Computed values

compound, space group, method, spin magnetic moment of Co [μB]
B20 cobalt monosilicide, P2₁3, optB86b-vdW, 0.00
CoGa3, P42/mnm, rVV10, 0.00